Simulation summary

formula	symmetry	system	theory	volume [Å3/atom]
DyMg5Sb4	P-3m1	-	DFT (r2SCAN)	26.6
BaCaSnO4	Cmcm	-	SevenNet-0 (machine-learned potential)	15.7
LiBeBi	P63mc	-	PET-OMAD-S+D3(BJ) (machine-learned potential)	17.1
Cd5Hg3S8	P3m1	-1% biaxial strain in the (0001) plane	Stillinger-Weber (force field)	24.6